DFT results

| formula | space group | system | theory | remark | result |
|---|---|---|---|---|---|
| orthorhombic Si2BP | No. 17 | - | r²SCAN+rVV10 | - | density 2.63 g/cm³; energy above competing phases 182 meV/atom; cohesive energy 4.94 eV/atom |
| SrCaGaGeN | P21/m | - | HSE06+SOC | - | undoped Seebeck coefficient (third, 300 K) 105 μV/K; undoped Seebeck coefficient (third, 600 K) -31 μV/K; undoped Seebeck coefficient (third, 900 K) -76 μV/K |
| BeSiAsP | Cc | - | r²SCAN | - | strongest Raman line 278 cm-1; strongest Raman line percent of area 20; strongest Raman line efficiency 1300 ×10⁻⁹ per cm per sr; total Raman efficiency 6400 ×10⁻⁹ per cm per sr; mean electronic permittivity 9.19 |
| rhombohedral Eu3SnI8 | No. 166 | - | r²SCAN+rVV10 | - | electron density of states mass 0.56 m_e; effective density of conduction states at 300 K 1.1e+19 per cm³; distance to the next conduction band of its spin 0.75 eV; distance to the conduction bottom of the other spin 0.00 eV; hole mass 18 m_e; hole density of states mass 9.1 m_e |
| Y2Ir3Ga | R-3m | neutral Ir-on-Y antisite, 48-atom cell, from the pure elements | r²SCAN+SOC | - | formation energy 2.81 eV |
| monoclinic Cu2As2SeS | No. 14 | 2/2 superlattice | r²SCAN | - | theoretical band gap 0.00 eV |
| trigonal CaFePuO6 | No. 163 | - | r²SCAN+U | - | mean Bader charge (Ca) 1.67 e; mean Bader charge (Fe) 1.92 e; mean Bader charge (Pu) 2.75 e; mean Bader charge (O) -1.06 e |
| SrScO(BO3) | Pnma | at 300 K | r²SCAN | - | frequency below which heat is carried (50%) 74 cm-1; frequency below which heat is carried (90%) 195 cm-1 |
| cubic CsAlO2 | No. 227 | - | r²SCAN | - | bulk modulus 102 GPa |
| orthorhombic La3Al2Ge2 | No. 71 | spin polarization neglected | r²SCAN | - | bulk modulus 62 GPa |
| cubic Ir(100) on a chalcopyrite CaGeN2(001) substrate | - | - | r²SCAN+rVV10 | this method failed a lab check: work of separation | work of separation 3.34 J/m² |
| hexagonal TiRhAl | No. 194 | - | r²SCAN | - | permittivity at 633 nm (ε1) -7.0; permittivity at 633 nm (ε2) 25 |
| 62HfO2–38TiO2 glass (mol%) | - | - | r²SCAN+rVV10 | a learned potential made the glass; this method failed its lab check; its conductivities tend to be low | Allen-Feldman thermal conductivity at 300 K 0.858 W/(m K); thermal diffusivity at 300 K 0.335 mm²/s |
| ZnAl2GeO6 | R3 | - | DD-r²SCANH | - | theoretical band gap 7.11 eV |
| O1-NiO2 | - | - | r²SCAN | - | density 4.90 g/cm³; cohesive energy 4.33 eV/atom |
| orthorhombic Cs2CrBr2Cl2 | No. 64 | - | r²SCAN+U+rVV10 shifted to the HSE06 gap | - | onset of direct absorption at 1 per μm 3.22 eV; theoretical onset above band gap 0.02 eV; onset of direct absorption at 10 per μm 3.23 eV; direct absorption at 589 nm 0.00 per μm; efficiency of an ideal solar cell 0.5 μm thick by direct absorption 2.7 % |